RPBE predicts that trigonal Mg₂CaSb₂ (space group P-3m1) has a volume of the conventional unit cell of 150.3 Å³ and a number of atoms in the cell of 5. CHGNet 0.3.0 (machine-learned potential) gives rhombohedral Zr₄SiN₅ (space group R-3m) a unit cell volume (hexagonal axes) of 342.8 Å³, a number of atoms in the cell of 30 and a volume per atom of 11.43 Å³. r2SCAN+U predicts that CoPtO4 (space group P21/c) has a cell volume of 117.2 Å³ and a number of atoms in the cell of 12. PBE+D3(BJ) predicts that trigonal Al₂LaGe₂ (space group P-3m1) has a unit cell volume (5 atoms) of 111.0 Å³ and a volume per atom of 22.20 Å³. r2SCAN meta-GGA predicts that cubic Mo (molybdenum) (space group Im-3m) has a conventional cell volume of 31.38 Å³, a number of atoms in the cell of 2 and a volume per atom of 15.69 Å³. r2SCAN meta-GGA predicts that Pd15PtSn4 (space group P4/mmm) has a cell volume (20 atoms) of 316.0 Å³ and a volume per atom of 15.80 Å³. DFT (PBEsol) predicts that orthorhombic CuMgP (space group Pnma) has a volume of the unit cell (Z = 4) of 173.6 Å³. rev-vdW-DF2 gives trigonal SbBN₂ (space group P3m1) a volume of the unit cell (12 atoms) of 156.4 Å³ and a volume per atom of 13.03 Å³. DFT (PBEsol) predicts that orthorhombic Co₃NbTi₂ (space group Amm2) has a unit cell volume of 159.5 Å³ and a number of atoms in the cell of 12. r2SCAN meta-GGA predicts that FeZn2Ga6 (space group P-62m) has a unit cell volume (Z = 1) of 139.6 Å³. HSE06 hybrid DFT predicts that orthorhombic Ti₂N₂O (space group Cmc2₁) has a unit cell volume (Z = 4) of 324.0 Å³. r2SCAN+rVV10 predicts that monoclinic MoSn₅AlCd₅Ag₁₂Te₁₂Se₁₂ (space group C2) has a volume of the conventional unit cell of 2859 Å³ and a number of formula units Z of 2. r2SCAN+U gives trigonal UNaF₄ (space group P3) a volume of the conventional unit cell of 248.6 Å³, a number of atoms in the cell of 18 and a volume per atom of 13.81 Å³. PBEsol+D3(BJ) predicts that tetragonal BiLiCs₂Cl₆ (space group P4/mmm) has a unit cell volume (Z = 1) of 295.0 Å³. r2SCAN meta-GGA predicts that tetragonal ZrLaSi (space group P4/nmm) has a unit-cell volume of 152.0 Å³ and a number of formula units Z of 2. r2SCAN meta-GGA gives tetragonal AgCsO (space group I4/mmm) a cell volume V (Z = 8) of 651.6 Å³. DFT (PBE) gives orthorhombic TiBaO₂S (space group Pmm2) a volume of the conventional unit cell of 91.27 Å³ and a number of formula units Z of 1. r2SCAN meta-GGA gives BaAc2CdO5 (space group I4/mcm) a volume of the unit cell of 633.2 Å³ and a number of formula units Z of 4. r2SCAN meta-GGA predicts that LaB4 (space group P4/mbm) has a unit cell volume of 224.6 Å³, a number of atoms in the cell of 20 and a volume per atom of 11.23 Å³. r2SCAN+U+rVV10 gives monoclinic C₃H₄FeO₅ (space group Pc) a unit cell volume (52 atoms) of 513.8 Å³. r2SCAN+rVV10 gives GeS5 (space group P1) a cell volume V of 309.4 Å³ and a number of formula units Z of 2. r2SCAN meta-GGA gives hexagonal BeRh₆As₄ (space group P-6m2) a volume of the unit cell (Z = 1) of 166.2 Å³. PET-OMat-S (machine-learned potential) gives cubic Zn₂FeMn (space group Fm-3m) a cell volume (16 atoms) of 209.8 Å³. DFT (PBEsol) predicts that rhombohedral InAu (space group R-3m) has a cell volume V (hexagonal axes) of 129.4 Å³ and a number of atoms in the cell of 6. PET-OMat-S (machine-learned potential) gives Na2MnF6 (space group P-31m) a unit-cell volume (9 atoms) of 117.9 Å³. PBE+D3(BJ) predicts that W3PtS8 (space group P-6m2) has a unit cell volume of 212.1 Å³ and a number of formula units Z of 1. PET-OMat-S+D3(BJ) (machine-learned potential) predicts that CdI2-type silicon(IV) sulfide has a volume of the conventional unit cell (3 atoms) of 53.85 Å³ and a volume per atom of 17.95 Å³. MACE-MPA-0 (machine-learned potential) gives monoclinic ordered Al₀.₅Ga₀.₅As₀.₅Sb₀.₅ (space group Cc) a cell volume (16 atoms) of 423.2 Å³. r2SCAN meta-GGA predicts that orthorhombic Bi₃Cd₂Ca₂K₄Sb (space group Fmm2) has a unit cell volume (48 atoms) of 1730 Å³ and a volume per atom of 36.05 Å³. PET-OMat-S (machine-learned potential) gives hexagonal Tl₃ScC₃ (space group P6₃/mmc) a unit cell volume (Z = 2) of 244.0 Å³. optB88-vdW gives tetragonal InCuAg (space group I4mm) a volume of the unit cell (Z = 2) of 105.3 Å³. MACE-MPA-0+D3(BJ) (machine-learned potential) gives ZnBi2O6 (space group Pmn21) a unit cell volume of 246.1 Å³ and a number of atoms in the cell of 18.